DFT results

[r2SCAN+SOC] cubic perovskite cesium calcium chloride: ΔSO = 0.063 eV, magnitude of the valence-band spin splitting = 0.00 meV, valence-band linear Rashba/Dresselhaus spin-splitting coefficient = 0.00 eV Å, conduction-electron spin splitting = 0.00 meV, CB spin-splitting coefficient α = 0.00 eV Å